1. Al2 Ca2 In1 Pt5 (P4/mbm): r2SCAN meta-GGA aluminum 3p occupation number per atom 2.3, band center ε_3p − E$_F$ of occupied Al states -4.29 eV
2. Au1 Hf2 Nb2 (I4/mmm): r2SCAN meta-GGA hafnium 5d occupation number per atom 3.0, band center ε_5d − E$_F$ of occupied Hf states -2.03 eV, niobium 4d occupation number per atom 4.4, band center ε_4d − E$_F$ of occupied Nb states -1.62 eV, gold 5d occupation number per atom 9.5, band center ε_5d − E$_F$ of occupied Au states -5.57 eV
3. C6 Co1 Cs2 N6 Rb1 (P2$_1$/c): r2SCAN meta-GGA cesium 5p occupation number per atom 6.0, occupied Cs 5p band centre relative to the VBM -6.06 eV, rubidium 4p occupation number per atom 6.0, occupied Rb 4p band centre relative to the VBM -8.04 eV, cobalt 3d occupation number per atom 7.6, occupied Co 3d band centre relative to the VBM -1.46 eV
4. Ba1 Cl6 La1 Na1 (P-31c): r2SCAN+rVV10 barium 5p occupation number per atom 6.0, occupied Ba 5p band centre relative to the VBM -10.20 eV, lanthanum 5d occupation number per atom 1.5, lanthanum 4f occupation number per atom 0.2, occupied La 4f band centre relative to the VBM -0.49 eV, chlorine 3p occupation number per atom 5.6